Crystal, Space group, Method, Remark, Result
CaMgSi, Pnma, HSE06 + SOC, -, intrinsic electrical conductivity in the c direction divided by the relaxation time at 600 K 0.35 ×10¹⁸ per Ω m s; intrinsic electrical conductivity in the c direction divided by the relaxation time at 900 K 1.7 ×10¹⁸ per Ω m s
Ge7Si9, Pm, r2SCAN + SOC, "The undoped crystal's own electrons and holes change the coefficient by 10 μV/K or more up to 10¹⁸ per cm³ at 600 K and up to 10¹⁹ at 900 K, and the second set's often at heavier doping and lower temperature too. Those values hang on the gap, and on giving electrons and holes the same relaxation time. r2SCAN usually makes a gap too narrow. HSE06 gives these bands a gap of 0.95 eV", intrinsic electrical conductivity in the most conductive direction divided by the relaxation time at 300 K 1.5e-05 ×10¹⁸ per Ω m s; intrinsic electrical conductivity in the most conductive direction divided by the relaxation time at 600 K 0.019 ×10¹⁸ per Ω m s; intrinsic electrical conductivity in the most conductive direction divided by the relaxation time at 900 K 0.29 ×10¹⁸ per Ω m s; undoped σ/τ along the second-best conducting axis at 300 K 1.2e-05 ×10¹⁸ per Ω m s; undoped σ/τ along the second-best conducting axis at 600 K 0.017 ×10¹⁸ per Ω m s; undoped σ/τ along the second-best conducting axis at 900 K 0.25 ×10¹⁸ per Ω m s
Y3NTe3, P2_1/c, HSE06 + SOC, -, relaxation-time-normalized electrical conductivity of the undoped crystal at 900 K 0.00026 ×10¹⁸ per Ω m s
ZrCuSiAs-type LaZnAsO, P4/nmm, r2SCAN + SOC, "The undoped crystal's own electrons and holes change the coefficient by 10 μV/K or more up to 10¹⁸ per cm³ at 900 K, and the second set's often at heavier doping and lower temperature too. Those values hang on the gap, and on giving electrons and holes the same relaxation time. r2SCAN usually makes a gap too narrow. HSE06 gives these bands a gap of 1.21 eV", relaxation-time-normalized electrical conductivity of the undoped crystal at 600 K 0.0022 ×10¹⁸ per Ω m s; relaxation-time-normalized electrical conductivity of the undoped crystal at 900 K 0.054 ×10¹⁸ per Ω m s
NaInSe2, R-3m, r2SCAN + SOC, -, relaxation-time-normalized electrical conductivity of the undoped crystal at 900 K 0.0026 ×10¹⁸ per Ω m s
Cu2InAlS4, I-42m, HSE06 + SOC, -, "conductivity-to-relaxation-time ratio (undoped, a direction, 900 K) 0.00013 ×10¹⁸ per Ω m s; intrinsic electrical conductivity in the c direction divided by the relaxation time at 900 K 0.00010 ×10¹⁸ per Ω m s"
Rb3Au3Sb2, R-3m, HSE06 + SOC, -, "conductivity-to-relaxation-time ratio (undoped, a direction, 900 K) 0.0017 ×10¹⁸ per Ω m s; intrinsic electrical conductivity in the c direction divided by the relaxation time at 900 K 0.00092 ×10¹⁸ per Ω m s"
Cu2HgSiSe2S2, C2, HSE06 + SOC, -, relaxation-time-normalized electrical conductivity of the undoped crystal at 600 K 3.4e-05 ×10¹⁸ per Ω m s; relaxation-time-normalized electrical conductivity of the undoped crystal at 900 K 0.0035 ×10¹⁸ per Ω m s
AgZnInSe3, Cm, r2SCAN + SOC, "The undoped crystal's own electrons and holes change the coefficient by 10 μV/K or more up to 10¹⁹ per cm³ at 600 K and up to 10¹⁹ at 900 K, and the second set's often at heavier doping and lower temperature too. Those values, of which some even have their sign reversed, hang on the gap, and on giving electrons and holes the same relaxation time. r2SCAN usually makes a gap too narrow. HSE06 gives these bands a gap of 0.93 eV", relaxation-time-normalized electrical conductivity of the undoped crystal at 300 K 0.0010 ×10¹⁸ per Ω m s; relaxation-time-normalized electrical conductivity of the undoped crystal at 600 K 0.11 ×10¹⁸ per Ω m s; relaxation-time-normalized electrical conductivity of the undoped crystal at 900 K 0.64 ×10¹⁸ per Ω m s
orthorhombic RuTe2, -, HSE06 + SOC, -, "conductivity-to-relaxation-time ratio (undoped, a direction, 600 K) 0.00056 ×10¹⁸ per Ω m s; conductivity-to-relaxation-time ratio (undoped, a direction, 900 K) 0.027 ×10¹⁸ per Ω m s; σ_b/τ (undoped, 600 K) 0.00037 ×10¹⁸ per Ω m s; σ_b/τ (undoped, 900 K) 0.019 ×10¹⁸ per Ω m s; intrinsic electrical conductivity in the c direction divided by the relaxation time at 600 K 0.00049 ×10¹⁸ per Ω m s; intrinsic electrical conductivity in the c direction divided by the relaxation time at 900 K 0.024 ×10¹⁸ per Ω m s"
Sr2SnBiP, P2_1/m, r2SCAN + SOC, "The undoped crystal's own electrons and holes change the coefficient by 10 μV/K or more up to 10¹⁹ per cm³ at 600 K and up to 10²⁰ at 900 K, and the second set's often at heavier doping and lower temperature too. Those values, of which some even have their sign reversed, hang on the gap, and on giving electrons and holes the same relaxation time. r2SCAN usually makes a gap too narrow. HSE06 gives these bands a gap of 0.40 eV", intrinsic electrical conductivity in the most conductive direction divided by the relaxation time at 300 K 0.0081 ×10¹⁸ per Ω m s; intrinsic electrical conductivity in the most conductive direction divided by the relaxation time at 600 K 0.45 ×10¹⁸ per Ω m s; intrinsic electrical conductivity in the most conductive direction divided by the relaxation time at 900 K 2.1 ×10¹⁸ per Ω m s; undoped σ/τ along the second-best conducting axis at 300 K 0.0029 ×10¹⁸ per Ω m s; undoped σ/τ along the second-best conducting axis at 600 K 0.16 ×10¹⁸ per Ω m s; undoped σ/τ along the second-best conducting axis at 900 K 0.77 ×10¹⁸ per Ω m s
SrAg2SnSe2S2, C2, r2SCAN + SOC, "The undoped crystal's own electrons and holes change the coefficient by 10 μV/K or more up to 10¹⁸ per cm³ at 600 K and up to 10¹⁹ at 900 K, and the second set's often at heavier doping and lower temperature too. Those values hang on the gap, and on giving electrons and holes the same relaxation time. r2SCAN usually makes a gap too narrow. HSE06 gives these bands a gap of 0.83 eV", intrinsic electrical conductivity in the most conductive direction divided by the relaxation time at 300 K 0.0010 ×10¹⁸ per Ω m s; intrinsic electrical conductivity in the most conductive direction divided by the relaxation time at 600 K 0.099 ×10¹⁸ per Ω m s; intrinsic electrical conductivity in the most conductive direction divided by the relaxation time at 900 K 0.57 ×10¹⁸ per Ω m s; undoped σ/τ along the second-best conducting axis at 300 K 0.00082 ×10¹⁸ per Ω m s; undoped σ/τ along the second-best conducting axis at 600 K 0.078 ×10¹⁸ per Ω m s; undoped σ/τ along the second-best conducting axis at 900 K 0.45 ×10¹⁸ per Ω m s
YWB4, Pbam, HSE06 + SOC, -, intrinsic electrical conductivity in the c direction divided by the relaxation time at 300 K 0.0020 ×10¹⁸ per Ω m s; intrinsic electrical conductivity in the c direction divided by the relaxation time at 600 K 0.40 ×10¹⁸ per Ω m s; intrinsic electrical conductivity in the c direction divided by the relaxation time at 900 K 2.8 ×10¹⁸ per Ω m s
DyIrSi3, I4mm, r2SCAN + SOC, "The undoped crystal's own electrons and holes change the coefficient by 10 μV/K or more up to 10²¹ per cm³ at 300 K, up to 10²¹ at 600 K and up to 10²¹ at 900 K, and the second set's often at heavier doping and lower temperature too. Those values hang on the overlap, and on giving electrons and holes the same relaxation time. In the DFT code and without spin-orbit coupling, HSE06 gives these bands no gap", "conductivity-to-relaxation-time ratio (undoped, a direction, 300 K) 340 ×10¹⁸ per Ω m s; conductivity-to-relaxation-time ratio (undoped, a direction, 600 K) 340 ×10¹⁸ per Ω m s; conductivity-to-relaxation-time ratio (undoped, a direction, 900 K) 350 ×10¹⁸ per Ω m s; intrinsic electrical conductivity in the c direction divided by the relaxation time at 300 K 340 ×10¹⁸ per Ω m s; intrinsic electrical conductivity in the c direction divided by the relaxation time at 600 K 340 ×10¹⁸ per Ω m s; intrinsic electrical conductivity in the c direction divided by the relaxation time at 900 K 340 ×10¹⁸ per Ω m s"
Nb2Se9, P-1, HSE06 + SOC, -, "intrinsic electrical conductivity in the most conductive direction divided by the relaxation time at 900 K 0.0026 ×10¹⁸ per Ω m s; undoped σ/τ along the second-best conducting axis at 900 K 0.00080 ×10¹⁸ per Ω m s; electrical conductivity divided by relaxation time (undoped, third-best conducting axis, 900 K) 0.00049 ×10¹⁸ per Ω m s"
CdZn4Te4Se, Imm2, r2SCAN + SOC, -, "conductivity-to-relaxation-time ratio (undoped, a direction, 900 K) 0.00081 ×10¹⁸ per Ω m s; σ_b/τ (undoped, 900 K) 0.00075 ×10¹⁸ per Ω m s; intrinsic electrical conductivity in the c direction divided by the relaxation time at 900 K 0.00079 ×10¹⁸ per Ω m s"
scheelite-type AgTcO4, I4_1/a, r2SCAN + SOC, -, "conductivity-to-relaxation-time ratio (undoped, a direction, 900 K) 0.00077 ×10¹⁸ per Ω m s; intrinsic electrical conductivity in the c direction divided by the relaxation time at 900 K 0.00026 ×10¹⁸ per Ω m s"
Nb2Be17, R-3m, r2SCAN + SOC, "The undoped crystal's own electrons and holes change the coefficient by 10 μV/K or more up to 10²¹ per cm³ at 300 K, up to 10²¹ at 600 K and up to 10²¹ at 900 K, and the second set's often at heavier doping and lower temperature too. Those values hang on the overlap, and on giving electrons and holes the same relaxation time", relaxation-time-normalized electrical conductivity of the undoped crystal at 300 K 390 ×10¹⁸ per Ω m s; relaxation-time-normalized electrical conductivity of the undoped crystal at 600 K 380 ×10¹⁸ per Ω m s; relaxation-time-normalized electrical conductivity of the undoped crystal at 900 K 370 ×10¹⁸ per Ω m s
Lu3TlC, Pm-3m, HSE06 + SOC, -, relaxation-time-normalized electrical conductivity of the undoped crystal at 300 K 11 ×10¹⁸ per Ω m s; relaxation-time-normalized electrical conductivity of the undoped crystal at 600 K 13 ×10¹⁸ per Ω m s; relaxation-time-normalized electrical conductivity of the undoped crystal at 900 K 18 ×10¹⁸ per Ω m s
NdN, Fm-3m, HSE06 hybrid DFT, -, relaxation-time-normalized electrical conductivity of the undoped crystal at 300 K 5.8e-05 ×10¹⁸ per Ω m s; relaxation-time-normalized electrical conductivity of the undoped crystal at 600 K 0.045 ×10¹⁸ per Ω m s; relaxation-time-normalized electrical conductivity of the undoped crystal at 900 K 0.56 ×10¹⁸ per Ω m s
Cu2CdSiSe2S2, C2, r2SCAN + SOC, "The undoped crystal's own electrons and holes change the coefficient by 10 μV/K or more up to 10¹⁸ per cm³ at 900 K, and the second set's often at heavier doping and lower temperature too. Those values hang on the gap, and on giving electrons and holes the same relaxation time. r2SCAN usually makes a gap too narrow. HSE06 gives these bands a gap of 1.85 eV", "intrinsic electrical conductivity in the most conductive direction divided by the relaxation time at 600 K 0.00021 ×10¹⁸ per Ω m s; intrinsic electrical conductivity in the most conductive direction divided by the relaxation time at 900 K 0.013 ×10¹⁸ per Ω m s; undoped σ/τ along the second-best conducting axis at 600 K 0.00021 ×10¹⁸ per Ω m s; undoped σ/τ along the second-best conducting axis at 900 K 0.013 ×10¹⁸ per Ω m s; electrical conductivity divided by relaxation time (undoped, third-best conducting axis, 600 K) 0.00018 ×10¹⁸ per Ω m s; electrical conductivity divided by relaxation time (undoped, third-best conducting axis, 900 K) 0.011 ×10¹⁸ per Ω m s"
tetragonal InTe, I4/mcm, HSE06 + SOC, -, relaxation-time-normalized electrical conductivity of the undoped crystal at 300 K 0.12 ×10¹⁸ per Ω m s; relaxation-time-normalized electrical conductivity of the undoped crystal at 600 K 1.3 ×10¹⁸ per Ω m s; relaxation-time-normalized electrical conductivity of the undoped crystal at 900 K 3.7 ×10¹⁸ per Ω m s
InSbTe3, R3m, HSE06 + SOC, -, relaxation-time-normalized electrical conductivity of the undoped crystal at 300 K 0.25 ×10¹⁸ per Ω m s; relaxation-time-normalized electrical conductivity of the undoped crystal at 600 K 2.1 ×10¹⁸ per Ω m s; relaxation-time-normalized electrical conductivity of the undoped crystal at 900 K 5.5 ×10¹⁸ per Ω m s
Sr2C3, Fdd2, r2SCAN + SOC, "The undoped crystal's own electrons and holes change the coefficient by 10 μV/K or more up to 10¹⁸ per cm³ at 900 K, and the second set's often at heavier doping and lower temperature too. Those values hang on the gap, and on giving electrons and holes the same relaxation time. r2SCAN usually makes a gap too narrow. HSE06 gives these bands a gap of 1.70 eV", "conductivity-to-relaxation-time ratio (undoped, a direction, 900 K) 0.0026 ×10¹⁸ per Ω m s; σ_b/τ (undoped, 900 K) 0.0019 ×10¹⁸ per Ω m s; intrinsic electrical conductivity in the c direction divided by the relaxation time at 900 K 0.0059 ×10¹⁸ per Ω m s"